Calculated properties

* Pt3Ge5 [Pmn21]: DFT-r2SCAN cell volume 1447 Å³, number of atoms in the cell 80
* H7Sr4 [P-43m, #215]: DFT-r2SCAN volume of the unit cell (11 atoms) 202.7 Å³
* BiSnTe3 [P-31m, #162]: r²SCAN+rVV10 cell volume (10 atoms) 362.8 Å³
* PbSc [Cmcm, #63]: DFT-r2SCAN volume of the conventional unit cell 201.3 Å³, number of atoms in the cell 8